We ran RPBE on wolframite-type magnesium tungstate and found that its cell volume V is 139.9 Å³ and its number of atoms in the cell is 12.

We ran PBEsol on α-PbO2-type germanium dioxide and found that its unit-cell volume is 110.8 Å³ and its number of atoms in the cell is 12.

When Ta₃W₂Mo (Cmmm) is calculated with EAM (force field), the unit cell volume (24 atoms) is 402.1 Å³ and the volume per atom is 16.75 Å³.

When MgHfSe₃ (R-3) is calculated with PBEsol, the volume of the unit cell (hexagonal axes, Z = 6) is 700.7 Å³ and the volume per atom is 23.36 Å³.

When SrCaCr(PO₄)₂ (P-1) is calculated with r2SCAN+U, the unit-cell volume is 329.2 Å³ and the number of atoms in the cell is 26.

When Sr₃ZnGe₃Si₂ (P-62m) is calculated with revTPSS, the unit cell volume is 206.6 Å³ and the number of formula units Z is 1.

When VMnAl (I4mm) is calculated with LAK, the unit-cell volume is 78.03 Å³ and the number of formula units Z is 2.

We ran PBEsol on Hf₃Rh₂Cu (P4/mmm) and found that its unit cell volume is 100.3 Å³, its number of formula units Z is 1 and its volume per atom is 16.71 Å³.

We ran optB88-vdW on Pb₇SiC₈ (P3m1) and found that its unit-cell volume (Z = 1) is 291.2 Å³ and its volume per atom is 18.20 Å³.

We ran MACE-MPA-0+D3(BJ) (machine-learned potential) on HfZr₃O₈ (P-4m2) and found that its volume of the conventional unit cell is 137.0 Å³, its number of formula units Z is 1 and its volume per atom is 11.42 Å³.

We ran r2SCAN on Pt5CdGe (P4/mmm) and found that its unit cell volume (7 atoms) is 114.2 Å³ and its volume per atom is 16.32 Å³.

When Zn6S5Se (R3) is calculated with r2SCAN, the unit cell volume (hexagonal axes) is 722.2 Å³ and the number of atoms in the cell is 36.

When TiGeO4 (I-4m2) is calculated with r2SCAN+D3(BJ)-ATM, the unit cell volume (12 atoms) is 131.0 Å³.

When PdGa₂Se₄ (I4/m) is calculated with r2SCAN+rVV10, the cell volume V is 327.0 Å³ and the number of formula units Z is 2.

When B2 CoGa (Pm-3m) is calculated with MACE-MPA-0 (machine-learned potential), the conventional cell volume (2 atoms) is 23.93 Å³.

We ran r2SCAN on Sr2Sb2O2Se3 (C2/m) and found that its conventional cell volume is 431.3 Å³ and its number of atoms in the cell is 18.

We ran r2SCAN on GdCmV₂O₈ (I-4m2) and found that its unit-cell volume (24 atoms) is 336.0 Å³ and its volume per atom is 14.00 Å³.

When isoferroplatinum (Pt₃Fe) is calculated with r2SCAN (remark: not the ground state), the unit cell volume (4 atoms) is 58.90 Å³.

When In₄Sb₃As (P-43m) is calculated with PBE, the cell volume is 278.1 Å³ and the number of formula units Z is 1.

When La₂ZnGa₃Al₄ (P-4m2) is calculated with HISS, the conventional cell volume (10 atoms) is 202.1 Å³ and the volume per atom is 20.21 Å³.

When CsKCl (R3m) is calculated with vdW-DF3-opt2, the unit cell volume (hexagonal axes, Z = 3) is 461.8 Å³ and the volume per atom is 51.31 Å³.

When selenium (Cmcm) is calculated with HSE06+D3, the volume of the conventional unit cell (8 atoms) is 248.6 Å³.

We ran PET-OMat-S (machine-learned potential) on GeSi₃ (P2/m) and found that its cell volume V is 169.2 Å³ and its number of formula units Z is 2.

We ran TM on BaSrAgSbO6 (I-4) and found that its unit cell volume is 280.3 Å³ and its number of atoms in the cell is 20.

We ran SevenNet-l3i5 (machine-learned potential) on MgCd₂Sn₂Se₅ (R-3m) and found that its conventional cell volume (hexagonal axes) is 743.4 Å³ and its number of atoms in the cell is 30.

We ran r2SCAN+rVV10 on wurtzite AlSb (P63mc) and found that its conventional cell volume (Z = 2) is 116.7 Å³.

We ran r2SCAN on Ca₃As₄ (P2₁/c) and found that its unit cell volume is 345.5 Å³ and its number of atoms in the cell is 14.

We ran PBE+D3(BJ) on SbNbP2Cl2 (P-6m2) and found that its unit cell volume (6 atoms) is 142.1 Å³ and its volume per atom is 23.68 Å³.

When NiPtAgCuAl4 (Pmm2) is calculated with PBEsol, the cell volume is 112.4 Å³ and the number of atoms in the cell is 8.

When Ca₅Sc₃ (Cmmm) is calculated with PBEsol, the conventional cell volume (16 atoms) is 515.1 Å³.

We ran PBEsol on TiAgAl3 (P3m1) and found that its unit cell volume is 89.06 Å³ and its number of formula units Z is 1.

We ran SevenNet-0 (machine-learned potential) on diopside (calcium magnesium metasilicate) (C2/c) and found that its unit cell volume (Z = 4) is 456.2 Å³.